Computed values

Formula; Symmetry; Method; Result
La2S2Se; P-3m1; r²SCAN+rVV10 and r²SCAN; "Froehlich coupling parameter of the electron polaron 1.70; e⁻ polaron binding energy 53 meV; electron polaron effective mass 0.96 mₑ; Fröhlich coupling constant α for holes 1.49; polaron binding energy for holes 47 meV; m* (hole polaron) 0.71 mₑ"
Ca5N5Nb; Cm; DFT (r2SCAN); "Froehlich coupling parameter of the electron polaron 1.42; e⁻ polaron binding energy 83 meV; electron polaron effective mass 0.86 mₑ; averaged LO-phonon energy E_LO 57 meV"
O5V2; P2_1/c; r²SCAN+rVV10 and r²SCAN; "Froehlich coupling parameter of the electron polaron 1.42; e⁻ polaron binding energy 154 meV; electron polaron effective mass 1.4 mₑ; averaged LO-phonon energy E_LO 107 meV"
NbO5Sb; C2/c; DFT (r2SCAN); "Froehlich coupling parameter of the electron polaron 2.00; e⁻ polaron binding energy 150 meV; electron polaron effective mass 1.1 mₑ; Fröhlich coupling constant α for holes 3.36; polaron binding energy for holes 255 meV; m* (hole polaron) 4.0 mₑ"